Simulation summary

With r²SCAN, we obtain for PbTe (lead telluride) (Cmcm, #63) a unit cell volume of 281.7 Å³ and a number of atoms in the cell of 8. With r²SCAN+D3(BJ), we obtain for RuGaCl6 (R-3) a unit cell volume (hexagonal axes, 24 atoms) of 490.3 Å³. With SevenNet-0 (machine-learned potential), we obtain for AlTaO₄ (aluminum tantalate) (I4₁md, #109) a unit cell volume (Z = 4) of 254.0 Å³. Calculations on HfZrO₄ (HZO) (P4̄m2, #115) with LDA yield a unit cell volume (6 atoms) of 64.26 Å³. With PET-OMat (a learned potential that was trained on PBE), at its own relaxed structure and not DFT's, we obtain for InI (Cmcm) a unit cell volume (8 atoms) of 312.6 Å³ and a volume per atom of 39.08 Å³. With r²SCAN, we obtain for Mg₂ZnSTe₂ (Imm2, #44) a unit cell volume (12 atoms) of 338.6 Å³. With BLYP, we obtain for Ca₄LaO(BO₃)₃ (lanthanum calcium oxyborate) (Cm, #8) a unit cell volume of 489.2 Å³ and a number of atoms in the cell of 36. With GFN1-xTB (tight binding), we obtain for AuCu₂I₂Br₂ (Cmm2, #35) a unit cell volume of 438.9 Å³ and a number of atoms in the cell of 14. Calculations on In₆GaP₅As₂ (I4mm, #107) with GGA-PBEsol yield a unit cell volume of 576.9 Å³ and a number of formula units Z of 2. Calculations on Sc5Sb3PSe (Cm) with GGA-PBEsol yield a unit cell volume (Z = 2) of 444.9 Å³ and a volume per atom of 22.25 Å³. With r²SCAN+rVV10, we obtain for Ca₂PdNiZn (Imm2, #44) a unit cell volume (Z = 2) of 198.0 Å³ and a volume per atom of 19.80 Å³. With HSE06, we obtain for Mn5S4Se (Cm) (remark: not the ground state) a unit cell volume (20 atoms) of 472.1 Å³. Calculations on Zn2CdHgS3Se (Pm) with r²SCAN yield a unit cell volume (8 atoms) of 185.8 Å³. With r²SCAN+U+rVV10, we obtain for NaMnO2 (Pnma) a unit cell volume (Z = 4) of 173.4 Å³ and a volume per atom of 10.84 Å³. With GFN1-xTB (tight binding), we obtain for Ti₄WC₅ (R3̄m, #166) a unit cell volume (hexagonal axes) of 285.9 Å³, a number of atoms in the cell of 30 and a volume per atom of 9.531 Å³. With r²SCAN+rVV10, we obtain for Cs₂InSnBr₆ (P4/mmm, #123) a unit cell volume (Z = 2) of 753.2 Å³. With r²SCAN, we obtain for Ca₃YZr₂As₆ (C2/m, #12) a unit cell volume (24 atoms) of 575.0 Å³. Calculations on GeSi₁₃ (R3m, #160) with GFN1-xTB (tight binding) yield a unit cell volume (hexagonal axes, Z = 3) of 929.3 Å³. Calculations on HgIn₄P₄Te (R3m, #160) with MACE-MPA-0 (machine-learned potential) yield a unit cell volume (hexagonal axes, 30 atoms) of 851.0 Å³ and a volume per atom of 28.37 Å³. Calculations on CoAgSn₂ (P3̄m1, #164) with GGA-PBE yield a unit cell volume of 82.66 Å³ and a number of atoms in the cell of 4. Calculations on Ag₈B₃C (Pm3̄m, #221) with mBEEF yield a unit cell volume of 173.8 Å³ and a number of atoms in the cell of 12. Calculations on Ca₂DyRuO₆ (C2/m, #12) with r²SCAN+rVV10 yield a unit cell volume of 256.2 Å³ and a number of formula units Z of 2. With r²SCAN+U, we obtain for Sr₂NiF₇ (P2₁/c, #14) a unit cell volume of 538.0 Å³ and a number of atoms in the cell of 40. Calculations on Ge₈SiC (Imm2, #44) with r²SCAN yield a unit cell volume (Z = 2) of 402.5 Å³ and a volume per atom of 20.12 Å³. With GFN1-xTB (tight binding), we obtain for Ti₃CN₂ (P2₁/m, #11) a unit cell volume (Z = 2) of 113.1 Å³. With r²SCAN+rVV10, we obtain for Cu2TcCl6 (R-3) a unit cell volume (hexagonal axes, 27 atoms) of 570.2 Å³. Calculations on Ga5AlP4As2 (P3m1) with MS-PBEl yield a unit cell volume of 260.3 Å³ and a number of formula units Z of 1. With GGA-PBEsol, we obtain for WVO4 (I41md) a unit cell volume of 248.0 Å³, a number of atoms in the cell of 24 and a volume per atom of 10.33 Å³. Calculations on PbSi₃CGe₃ (Pmm2, #25) with vdW-DF3-opt2 yield a unit cell volume (Z = 1) of 164.2 Å³. With r²SCAN, we obtain for LaZn₂Ga₂ (Fmmm, #69) a unit cell volume (Z = 4) of 390.3 Å³. Calculations on Tl2IrF6 (P-3m1) with r²SCAN yield a unit cell volume (Z = 1) of 147.2 Å³. Calculations on La₂Ag₄Zn₃In (Amm2, #38) with PET-OMAD-S (machine-learned potential) (remark: doubtful: it relaxed to a cell whose proportions differ from the given one's by over 8%) yield a unit cell volume of 425.0 Å³, a number of formula units Z of 2 and a volume per atom of 21.25 Å³.